Calculated properties

With DFT-PBE, we obtain for monoclinic Y(AsF<sub>6</sub>)F<sub>2</sub> (P2/m) a net magnetic moment of 0.00 μB/formula unit.
Calculations on monoclinic ZrSe<sub>4</sub> (P2<sub>1</sub>/m) with r2SCAN+rVV10 yield a net magnetic moment of 0.00 μB/formula unit.
Calculations on tetragonal Hf<sub>2</sub>MnPt<sub>9</sub> (I4/mmm) with DFT (r2SCAN) (remark: not the ground state) yield a net magnetic moment of 4.95 μB/formula unit.
With DFT (r2SCAN), we obtain for Ho3MnNi4Sb4 (P-43m) (remark: 4f moments left out) a net magnetic moment of 4.18 μB/formula unit.
With DFT (r2SCAN), we obtain for monoclinic Ba<sub>5</sub>SrPd<sub>4</sub> (C2/m) a net magnetic moment of 0.61 μB/formula unit.
With DFT (r2SCAN), we obtain for HgRbCsF6 (P3m1, no. 156) a net magnetic moment of 0.00 μB/formula unit.
Calculations on Mo2Te3 (P21/m) with rev-vdW-DF2 yield a net magnetic moment of 0.00 μB/formula unit.
With r2SCAN+U, we obtain for NiCrIO6 (P42nm) a net magnetic moment of 0.00 μB/formula unit.
Calculations on VWRe (P4mm) with DFT (r2SCAN) yield a net magnetic moment of 0.00 μB/formula unit.
With DFT (r2SCAN), we obtain for Li4Cd2InVS8 (P2) a net magnetic moment of 0.00 μB/formula unit.
Calculations on cubic TaFe<sub>2</sub> (Fd-3m) with DFT (r2SCAN) yield a net magnetic moment of 4.16 μB/formula unit.
With r2SCAN+rVV10, we obtain for orthorhombic Cs<sub>2</sub>PtTe<sub>2</sub> (Immm) a net magnetic moment of 0.00 μB/formula unit.
Calculations on Sr2MgGe2O7 (P-421m) with DFT (r2SCAN) yield a net magnetic moment of 0.00 μB/formula unit.
With DFT (r2SCAN), we obtain for Zr11Os4 (Fm-3m) a net magnetic moment of 0.10 μB/formula unit.
With DFT (r2SCAN), we obtain for La2Ti4O11 (C2/m) a net magnetic moment of 0.00 μB/formula unit.
Calculations on hexagonal LuCuS<sub>2</sub> (P6<sub>3</sub>/mmc) with DFT (r2SCAN) yield a net magnetic moment of 0.00 μB/formula unit.
With DFT (r2SCAN), we obtain for cubic HfPtZn<sub>2</sub> (F-43m) a net magnetic moment of 0.00 μB/formula unit.
Calculations on orthorhombic RbU<sub>2</sub>Se<sub>5</sub> (Immm) with r2SCAN+rVV10 yield a net magnetic moment of 0.00 μB/formula unit.
With PBE0, we obtain for rhombohedral Ag<sub>2</sub>ZrTeO<sub>6</sub> (R-3) a net magnetic moment of 0.00 μB/formula unit.
Calculations on orthorhombic BaZr<sub>2</sub>O<sub>5</sub> (Pnma) with r2SCANh yield a net magnetic moment of 0.00 μB/formula unit.
Calculations on Lu3InC (Pm-3m) with DFT (r2SCAN) yield a net magnetic moment of 0.00 μB/formula unit.
Calculations on rhombohedral RbNi<sub>4</sub>Sb<sub>2</sub> (R-3m) with DFT (r2SCAN) yield a net magnetic moment of 0.00 μB/formula unit.
With r2SCAN+D4, we obtain for monoclinic SbOCl<sub>7</sub> (Cm) a net magnetic moment of 0.00 μB/formula unit.
Calculations on Ruddlesden-Popper Sr<sub>2</sub>TiO<sub>4</sub> (I4/mmm) with DFT (r2SCAN) yield a net magnetic moment of 0.00 μB/formula unit.